Computed values

Within hybrid DFT (HSE06), a sheet of Sn2AsBr in Pmn21 (2 layers) is found to have a surface EA of 4.6 eV.

Within DFT-LDA, a sheet of HfSSe in P21/m (1 layer) is found to have a surface EA of 5.3 eV.

Within hybrid DFT (HSE06), a γ-ClCu(110) slab (9.4 Å film) is found to have a surface EA of 3.7 eV.

Within SCAN, a nanosheet of CdI2-type PtSe₂ (1 layer) is found to have a surface EA of 4.3 eV.